First-principles data

r2SCAN predicts that Fe2Al (Pnma) has an elastic constant (C44) of 91.5 GPa, an elastic constant (C55) of 36.8 GPa and an elastic constant (C66) of 77.8 GPa.
r2SCAN gives HfFe6Al6 (Immm) an elastic constant (C11) of 308 GPa, an elastic constant (C12) of 26.9 GPa, an elastic constant (C13) of 69.4 GPa, an elastic constant (C22) of 333 GPa, an elastic constant (C23) of 21.4 GPa and an elastic constant (C33) of 318 GPa.
r2SCAN predicts that HfCu2 (P6/mmm) has an elastic constant (C11) of 248 GPa, an elastic constant (C12) of 120 GPa, an elastic constant (C13) of 96.7 GPa, an elastic constant (C33) of 177 GPa and an elastic constant (C44) of 47.5 GPa.
r2SCAN predicts that Hf3Zn (Pm-3m) has an elastic constant (C11) of 170 GPa, an elastic constant (C12) of 77.3 GPa and an elastic constant (C44) of 64.3 GPa.